First-principles data

We ran r²SCAN on BaPt2InSn in P4/nmm and found that its EFG asymmetry parameter η at the Ba site is 0.00, its In-site V<sub>zz</sub> is -6.54 ×10²¹ V/m² and its EFG asymmetry parameter η at the In site is 0.00.
When Mg<sub>2</sub>AlSn in I4/mmm is calculated with r²SCAN, the EFG asymmetry parameter η at the Sn site is 0.00.
When Ni<sub>2</sub>PdTe<sub>4</sub> in Fd-3m is calculated with r²SCAN, the EFG asymmetry parameter η at the Te site is 0.00.
We ran r²SCAN on BaIr2GaSi in P4/nmm and found that its EFG asymmetry parameter η at the Ba site is 0.00, its Ga-site V<sub>zz</sub> is -0.14 ×10²¹ V/m² and its EFG asymmetry parameter η at the Ga site is 0.00.
We ran r²SCAN on RhPt<sub>4</sub> in I4/m and found that its EFG asymmetry parameter η at the Rh site is 0.00.
When LiNpCu<sub>2</sub>P<sub>2</sub> in P-3m1 is calculated with r²SCAN, the EFG asymmetry parameter η at the P site is 0.00.
When LaNi<sub>4</sub>P<sub>12</sub> in Im-3 is calculated with r²SCAN, the EFG asymmetry parameter η at the P site is 0.92.
When the Sr-Ir-Bi compound Sr₆IrBi₂ in P-62m is calculated with r²SCAN+rVV10, the EFG asymmetry parameter η at the Bi site is 0.00.
When HfAu<sub>6</sub>Zn<sub>6</sub> in P6/mmm is calculated with r²SCAN, the EFG asymmetry parameter η at the Hf site is 0.00, the Zn-site V<sub>zz</sub> is 2.03 ×10²¹ V/m² and the EFG asymmetry parameter η at the Zn site is 0.33.
When Li<sub>2</sub>NiAlO<sub>4</sub> in P2/m is calculated with r²SCAN+U, the EFG asymmetry parameter η at the Ni site is 0.11 and the EFG asymmetry parameter η at the Al site is 0.38.